DFT results

## trigonal NaTlS (P3m1)
RPA@r2SCAN results
formation energy: -0.8 eV/atom

## orthorhombic MgCd3Hg4Te8 (Pmm2)
HSE results
calculated widest gap near the Fermi level: 0.634 eV
calculated gap between filled and empty levels: 0.634 eV

## orthorhombic ZnAlON (Pna2_1)
r²SCAN results
bulk modulus: 166 GPa

## LaCoNi4 (Cmmm)
r²SCAN results
formation energy: -0.2 eV/atom
observed: LaCoNi4 (CaCu5 type, P6/mmm): formation enthalpy = -147.3 kJ/mol (298 K)

## LiZn2ScSe4 (I-42m)
MACE-MPA-0 (machine-learned potential) results
remark: without LO-TO splitting
highest zone-center phonon: 332 cm-1

## tetragonal HfMnCo2Ir2Ga2 (P-4m2)
r²SCAN results
shear modulus: 82.3 GPa
Young's modulus: 217 GPa
Poisson ratio: 0.32
density: 13.1 g/cm³
hydrostatic bulk modulus: 199 GPa
universal anisotropy index: 1.0

## glassy InGaZnO4, Pt_In defect
HSE results
remark: this method missed its lab check; a learned potential made the glass; often inside a band
standard deviation over sites of the vertical level above valence band (charge 0 to -1): 0.40 eV

## Ag3Sn(001) on a MgTa2O6(100) substrate
r2SCAN+rVV10 results
shortest distance across: 2.28 Å
interface dipole: -0.436 eV